First-principles data

DFT (PBEsol) gives tetragonal AlAs2Ga2N (space group No. 119) a cell volume of 220.8 Å³ and a number of atoms in the cell of 12.
r2SCAN+rVV10 predicts that tetragonal O4RhTa (space group No. 109) has a volume of the conventional unit cell (24 atoms) of 267.4 Å³.
HSE06 hybrid DFT predicts that orthorhombic C2N2NbZr3 (space group No. 65) has a unit cell volume of 190.4 Å³ and a number of formula units Z of 2.
DFT (PBE) gives ZnLa2P2Te (space group P-6m2) a unit cell volume of 201.9 Å³, a number of atoms in the cell of 6 and a volume per atom of 33.65 Å³.